Simulation summary

| crystal | space group | method | m_e* (DOS) [m_0] | effective density of states in the conduction band at 300 K [per cm³] | energy separation between the two lowest conduction bands [eV] | hole effective mass m_p* [m_0] | DOS effective mass m*_DOS (holes) [m_0] | effective density of states in the valence band at 300 K [per cm³] |
|---|---|---|---|---|---|---|---|---|
| AgGaSnSe₄ | I-4, No. 82 | r2SCAN+rVV10 | 0.18 | 2e+18 | 1.54 | 1.0 | 4.8 | 2.7e+20 |
| BaSrNH | R3m, No. 160 | r2SCAN meta-GGA | 3.1 | 1.4e+20 | 0.81 | 4.9 | 11 | 9.4e+20 |
| FeZr₆Cl₁₄ | Cmce, No. 64 | r2SCAN+rVV10 | 13 | 1.2e+21 | 0.00 | 2.7 | 3.1 | 1.3e+20 |
| C13H14N4O5 | P-1 | r2SCAN+rVV10 | 15 | 1.5e+21 | 0.00 | 16 | 13 | 1.1e+21 |